Calculated properties

Compound, Space group, Theory, Result
Al₃N₄Y, "Cm, No. 8", r²SCAN, hole effective mass along the c axis 1.5 m_0; hole eff. mass (b direction) 3.0 m_0
CoAl2, Fd-3m, r²SCAN, volume per atom 13.0 Å3/atom